First-principles data

We ran r²SCANh on baddeleyite-type titanium dioxide and found that its magnetic moment is 0.00 μB per formula unit.
We ran HSE06 hybrid DFT on CaIrO4 (space group C2/c) (remark: other calculations of this phase find no net moment) and found that its magnetic moment is 1.00 μB per formula unit.